{"compound": "MgCd2Te3", "space_group": "Cc", "system": "electrons", "method": "r2SCAN + SOC", "S (300 K, doping 1e+18 cm⁻³) [μV K⁻¹]": -244, "S (300 K, doping 1e+19 cm⁻³) [μV K⁻¹]": -88, "S (300 K, doping 1e+20 cm⁻³) [μV K⁻¹]": -24}